{"formula": "W-Ir compound WIr2", "sg": "Fd-3m", "xc": "GGA-PBEsol", "volume of the conventional unit cell (24 atoms) [Å³]": 365.6, "volume per atom [Å³]": 15.23}
{"formula": "C18H28F6O6Zn", "sg": "P-1", "xc": "r²SCAN+rVV10", "volume of the unit cell (59 atoms) [Å³]": 524.5}
{"formula": "Ta-Mn-Fe compound Ta3MnFe2", "sg": "P4/mmm", "xc": "r²SCAN", "unit cell volume (Z = 1) [Å³]": 85.56}
{"formula": "PtInTe (platinum indium telluride)", "sg": "Pbca", "xc": "r²SCAN+rVV10", "volume of the conventional unit cell (24 atoms) [Å³]": 546.2}